hexagonal La₅Si₃ in P6₃/mcm by the learned potential PET-OMATPES (at r²SCAN's structures) -> formation energy predicted by a machine-learning potential -0.654 eV atom⁻¹, signed distance above the hull of other stoichiometries by a machine-learned interatomic potential 12 meV per atom, ML-potential pressure P at the DFT lattice parameters -0.2 GPa